BEEF-vdW run on NaAsS2 (P21/c, no. 14) finished: unit cell volume (Z = 4) = 398.1 Å³
GGA-PBEsol run on ZrGe2 (zirconium digermanide) (P21/m, no. 11) finished: unit-cell volume (6 atoms) = 106.5 Å³, volume per atom = 17.75 Å³
GGA-PBEsol run on W2IrCu (Fmmm, no. 69) finished: unit cell volume (16 atoms) = 227.2 Å³
GGA-PBEsol run on Zr6VSb2 (P-62m) finished: volume of the unit cell (9 atoms) = 189.7 Å³